First-principles data

Task: estimate the r2SCAN+rVV10 result for SmCs3Sb2 (#49).
Answer: heat of formation -0.82 eV atom⁻¹

Q: What does r2SCAN+U give for TlNpO5C (#194)?
A: The calculated energy band gap is 2.55 eV.

Task: estimate the DFT-HSE06 result for TiCaKCl6 (#15).
Answer: magnitude of the largest Ti magnetic moment within atomic spheres 0.83 μ_B

Task: estimate the DFT-r2SCAN result for the (102) surface of RhPd2Be3 (P4/mmm).
Answer: WF 4.54 eV

Q: What does vdW-DF3-opt1 give for SnSi2Ge3C2 (#25)?
A: The density of states within about 0.4 eV of the Fermi energy is 0.285 states/eV per atom.

Q: What does DFT-HSE06 give for CsScVI6 (P312)?
A: The calculated minimum direct band gap is 3.06 eV and the calculated band gap in the presence of spin-orbit coupling is 2.96 eV.

Q: What does DFT-HSE06 give for TiSrSi2O7 (#63)?
A: The calculated energy band gap is 5.76 eV.

Q: What does DFT-r2SCAN give for durangite (NaAlAsO4F)?
A: The occupation n_3p per Al atom is 0.6, the aluminum 3p band centre (filled states only, valence band top at zero) is -4.86 eV, the occupation n_4s per As atom is 0.5, the arsenic 4s band centre (filled states only, valence band top at zero) is -8.62 eV, the occupation n_4p per As atom is 1.2 and the arsenic 4p band centre (filled states only, valence band top at zero) is -4.75 eV.

Q: What does DFT-r2SCAN give for TcCrY2Si2C (#8)?
A: The DOS at the Fermi level is 0.51 per eV per atom.

Q: What does MACE-MPA-0 (machine-learned potential) give for ZnBe5 (#216)?
A: The mean atomic volume is 8.8 Å3/atom.

Q: What does vdW-DF-cx give for ScNbO4 (C2/c)?
A: The me* is 1.49 m0.

Q: What does DFT-PBEsol give for ZrBaP2 (#166)?
A: The heat of formation is -1.19 eV atom⁻¹.

Task: estimate the DFT-HSE06 result for Mg3Co2Y (#191).
Answer: c44 47.65 GPa and maximum atom-resolved spin moment 1.910 μ_B

Q: What does r2SCAN+rVV10 shifted to the HSE06 gap give for C20H22F6S2Sb (P-1)?
A: The linear absorption coefficient (direct transitions, 589 nm) is 0.00 per μm.

Q: What does r2SCAN+U give for CuMgGe2O6 (C2/c)?
A: The heat of formation is -1.94 eV atom⁻¹.

Q: What does DFT-r2SCAN give for AlNiCoSc (#216)?
A: The average Bader charge of Sc is 1.48 e, the average Bader charge of Co is -1.25 e, the average Bader charge of Ni is -1.47 e and the average Bader charge of Al is 1.24 e.